MoAs2 [P-6m2] was studied in PBEsol, where its unit cell volume (Z = 1) equals 55.68 Å³. Within r2SCAN+U+rVV10, tungsten(IV) oxydichloride [P4_2/mcm, tetragonal] is found to have a unit cell volume (16 atoms) of 325.4 Å³. PbSn2La4 [I-42d, tetragonal] was studied in MACE-MPA-0 (machine-learned potential), where its unit cell volume equals 949.1 Å³ and its number of formula units Z equals 4. Within PET-OMat-S (machine-learned potential), ZnCuIrMn [F-43m, cubic] (remark: not the ground state) is found to have a unit cell volume (Z = 4) of 216.8 Å³. Rh3Hf3Ge2Sb [P-62m, hexagonal] was studied in r2SCAN, where its cell volume equals 155.0 Å³ and its number of formula units Z equals 1. CaKP [P4/nmm, tetragonal] was studied in r2SCAN, where its unit cell volume equals 162.1 Å³, its number of atoms in the cell equals 6 and its volume per atom equals 27.02 Å³. SnGa2MgN4 [I-42m, tetragonal] was studied in WC, where its unit cell volume equals 204.8 Å³ and its number of atoms in the cell equals 16. Cr2Nb2C3 [C2/m, monoclinic] was studied in r2SCAN, where its conventional cell volume equals 155.8 Å³ and its number of atoms in the cell equals 14. alpha-BeCl2 [Ibam] was studied in RPBE (remark: it relaxed far from the starting structure), where its unit-cell volume equals 410.2 Å³ and its number of atoms in the cell equals 12. elemental bismuth [Pnma, orthorhombic] was studied in optPBE-vdW (remark: doubtful), where its unit cell volume equals 142.5 Å³ and its number of atoms in the cell equals 4. Within r2SCAN, TaGeSi [C2/m, monoclinic] is found to have a cell volume V (Z = 4) of 183.5 Å³. Within PET-MAD-S 1.6 (machine-learned potential), Ca2C [Fm-3m] is found to have a unit-cell volume of 243.4 Å³, a number of atoms in the cell of 12 and a volume per atom of 20.28 Å³.